Calculated properties

With r2SCAN with HSE06 band edges, we obtain for a native vanadium interstitial in Ba3V2O18P4 (P-1) (remark: further charges may be stable) a number of unpaired spins in charge state +5 of 0.00, a number of unpaired spins in charge state +4 of 1, a number of unpaired spins in charge state +3 of 2, a number of unpaired spins in charge state +2 of 3 and a number of unpaired spins in charge state +1 of 4.
With r2SCAN with HSE06 band edges, we obtain for a native oxygen interstitial (O(i)) in SrV2O6 (strontium metavanadate) (C2/m) (remark: The perfect crystal gains by a distortion that a defect or a carrier set off in another calculation, so it is probably unstable at 0 K, and these numbers are for the undistorted form) a number of unpaired spins in charge state +3 of 1, a number of unpaired spins in charge state +2 of 0.00, a number of unpaired spins in charge state +1 of 1, a number of unpaired spins in charge state 0 of 0.00 and a number of unpaired spins in charge state -2 of 0.00.
Calculations on a hydrogen monovacancy (VH) in C6H4Ag2N2O5 (P2_1/c) (site 4e at 0.16 0.51 0.37) with r2SCAN+rVV10 with HSE06 band edges yield a number of unpaired spins in charge state +1 of 0.00, a number of unpaired spins in charge state 0 of 1 and a number of unpaired spins in charge state -1 of 0.00.
With r2SCAN+rVV10 with HSE06 band edges, we obtain for a chlorine monovacancy (VCl) in Mg2BrCl3 (R-3m) (remark: further charges may be stable) a number of unpaired spins in charge state +1 of 0.00, a number of unpaired spins in charge state 0 of 1 and a number of unpaired spins in charge state -1 of 0.00.
Calculations on a strontium atom occupying a cesium lattice site (SrCs) in Cs2HfF6 (cesium hexafluorohafnate) (P-3m1) with r2SCAN with HSE06 band edges (remark: further charges may be stable) yield a number of unpaired spins in charge state +1 of 0.00 and a number of unpaired spins in charge state 0 of 1.
With r2SCAN+rVV10 with HSE06 band edges, we obtain for a hafnium monovacancy (VHf) in 1T-hafnium diselenide (P-3m1) a number of unpaired spins in charge state +2 of 0.00, a number of unpaired spins in charge state 0 of 0.00, a number of unpaired spins in charge state -2 of 0.00, a number of unpaired spins in charge state -3 of 1 and a number of unpaired spins in charge state -4 of 0.00.
Calculations on interstitial Rb in Rb4Mg3H10 (Cmce) with r2SCAN with HSE06 band edges (remark: further charges may be stable) yield a number of unpaired spins in charge state +1 of 0.00 and a number of unpaired spins in charge state 0 of 1.
With r2SCAN+rVV10 with HSE06 band edges, we obtain for a lithium atom occupying a zinc lattice site (LiZn) in ZnCdMg2Se4 (I-42m) a number of unpaired spins in charge state +1 of 0.00, a number of unpaired spins in charge state 0 of 1 and a number of unpaired spins in charge state -1 of 0.00.